Task: estimate the r2SCAN meta-GGA result for MoN (P63/mmc, hexagonal).
Answer: plasma energy 6.87 eV, square root of the mean-square Fermi velocity 7.29 ×10⁵ m/s, ρλ 7.86 ×10⁻¹⁶ Ω m², smallest intraband plasma frequency 3.41 eV, largest intraband plasma frequency 8.06 eV and ρλ along the most favorable axis 5.85 ×10⁻¹⁶ Ω m²

Task: estimate the r2SCAN meta-GGA result for MoTa2B6 (P6/mmm, hexagonal).
Answer: avg. Bader charge (Ta) 1.57 e, avg. Bader charge (Mo) 0.93 e and avg. Bader charge (B) -0.68 e

Q: What does r2SCAN meta-GGA give for Rb2HPO4 (P21, monoclinic)?
A: The energy separation between the two highest valence bands is 0.00 eV.

Task: estimate the r2SCAN meta-GGA result for MgY2Sr (P4mm, tetragonal).
Answer: calculated density 3.42 g cm⁻³